When Ca3W2O9 (R-3m) is calculated with PET-MAD-S 1.6+D3(BJ) (machine-learned potential), the G_Hill is 57.39 GPa, the Young's modulus E in the Hill approximation is 150.9 GPa, the C11 is 262.2 GPa, the C12 is 91.22 GPa, the C13 is 77.04 GPa and the C33 is 217.0 GPa.
We ran MS-B86bl on intermetallic MoAu3 (I4/mmm) and found that its calculated bandgap energy is 0.00 eV.
We ran r²SCAN on the cesium lead zirconium oxide Cs2PbZrO4 (Pmmn) and found that its average volume of cesium atoms by Bader partitioning is 35.5 Å³, its average volume of lead atoms by Bader partitioning is 27.9 Å³, its average volume of zirconium atoms by Bader partitioning is 12.9 Å³ and its average volume of oxygen atoms by Bader partitioning is 18.9 Å³.
When Eu2AgGa7 (P-4m2) is calculated with r²SCAN, the average Bader charge of Eu is 1.32 e, the average Bader charge of Ag is -0.53 e and the average Bader charge of Ga is -0.30 e.
We ran HSE on CaGa2Se2S2 (Cccm) and found that its calculated E_g^dir is 3.44 eV and its calculated energy gap including spin-orbit interaction is 3.14 eV.
When the (041) surface of Ni2PtN (Cmcm) (no spin) is calculated with GGA-PBEsol, the specific surface energy is 0.86 J/m².
When intermetallic HfCu6Ga6 (Immm) is calculated with r²SCAN, the number of electrons in occupied 5d states per Hf atom is 3.3, the band center ε_5d − E_F of occupied Hf states is -2.50 eV, the number of electrons in occupied 3d states per Cu atom is 9.7, the band center ε_3d − E_F of occupied Cu states is -3.73 eV, the number of electrons in occupied 4s states per Ga atom is 1.2 and the band center ε_4s − E_F of occupied Ga states is -6.91 eV.
We ran r²SCAN on silver chromate (Ag2CrO4) (Fddd) and found that its B/G ratio is 5.53, its longitudinal sound velocity v_L is 3.74 km/s, its transverse sound velocity is 1.43 km/s, its mean acoustic wave velocity is 1.62 km/s, its Debye temperature (Θ_D) is 201 K and its lower limit of lattice thermal conductivity is 0.64 W/mK.